Within AM05, CaNiCu₂ (space group R3m, rhombohedral) is found to have a heat of formation of -0.03 eV atom⁻¹.
YNi₃AuB (space group P6/mmm, hexagonal) was studied in r2SCAN, where its C11 equals 266 GPa, its C12 equals 124 GPa, its C13 equals 96.3 GPa, its C33 equals 305 GPa and its C44 equals 41.0 GPa.
Fe2IrPd (space group Pmmm) was studied in r2SCAN, where its Vzz(Fe) equals -1.34 ×10²¹ V/m², its asymmetry parameter of the electric field gradient at Fe equals 0.85, its Vzz(Pd) equals 3.53 ×10²¹ V/m², its asymmetry parameter of the electric field gradient at Pd equals 0.45, its unsigned quadrupole coupling constant (QCC) of Pd equals 56.4 MHz and its highest pure quadrupole resonance frequency of palladium equals 16.3 MHz.
Within r²SCAN+rVV10 shifted to the HSE06 gap, C₁₁H₁₅ClN₂O₂ (space group P2₁/m, monoclinic) is found to have a calculated excess of the optical onset over the energy gap of 0.06 eV, a direct absorption edge (α = 10 μm⁻¹) of 2.72 eV, a coefficient of direct absorption for 589 nm light of 0.00 per μm and an ideal solar cell efficiency for a 0.5 μm thick absorber with direct absorption only of 7.8 %.